| Crystal | Symmetry | Method | Result |
|---|---|---|---|
| Janus SnSSe | - | PET-MAD-S 1.6+D3(BJ) (machine-learned potential) | volume of the conventional unit cell 73.16 Å³; number of atoms in the cell 3 |
| orthorhombic IrNi₅Sc₆ | Cmmm | r2SCAN | unit cell volume 379.0 Å³; number of atoms in the cell 24 |
| rhombohedral BeMnSb | R3m | r2SCAN | cell volume V (hexagonal axes) 157.1 Å³; number of formula units Z 3 |
| YRh5 | P6/mmm | SevenNet-l3i5 (machine-learned potential) | conventional cell volume 103.5 Å³; number of formula units Z 1; volume per atom 17.25 Å³ |
| orthorhombic GaFeTeO₆ | Cmmm | r²SCAN+U | unit-cell volume (36 atoms) 381.6 Å³ |
| monoclinic SnSeS₄ | P2/m | r²SCAN+rVV10+SOC | conventional cell volume 133.1 Å³; number of formula units Z 1 |
| cubic AgNiMg₂ | Fm3̄m | PET-OMat-S (machine-learned potential) | conventional cell volume (Z = 4) 259.3 Å³ |
| Ta6HfRu | I4/mmm | PET-MAD-S 1.6 (machine-learned potential) | unit cell volume (Z = 2) 283.3 Å³ |
| rhombohedral AuYS₂ | R3̄m | r2SCAN | volume of the unit cell (hexagonal axes) 320.2 Å³; number of atoms in the cell 12; volume per atom 26.68 Å³ |
| tetragonal Ba₂GeSiN₄ | I4̄ | HSE06 | cell volume V 239.3 Å³; number of atoms in the cell 16 |
| tetragonal In₃CdCo₄ | P4/mmm | PBEsol | conventional cell volume 115.3 Å³; number of formula units Z 1; volume per atom 14.42 Å³ |
| monoclinic As₂Te₅ | C2/m | HSE06+D3(BJ) | unit-cell volume 399.1 Å³; number of formula units Z 2 |
| trigonal CuNi₂Co | P3m1 | MACE-MPA-0 (machine-learned potential) | volume of the unit cell (Z = 1) 44.52 Å³ |
| Cs2Al2Br3Cl3 | Fmm2 | LDA | conventional cell volume 1148 Å³; number of formula units Z 4 |
| HfZr2SiO8 | C222 | PBEsol | unit cell volume (24 atoms) 302.0 Å³ |
| orthorhombic VRb₂IBr₅ | Imm2 | r²SCAN+U+rVV10 | cell volume (18 atoms) 582.3 Å³ |